First-principles data

SnMgBaTe₃ [#11]; r2SCAN+rVV10 shifted to the HSE06 gap; theoretical blueshift of the absorption onset from the bandgap: 0.27 eV; direct absorption onset at α = 10 μm⁻¹: 2.53 eV; direct contribution to the absorption coefficient at 589 nm: 0.00 per μm; theoretical maximum power conversion efficiency of a 0.5 μm thick solar cell from direct absorption: 15.2 %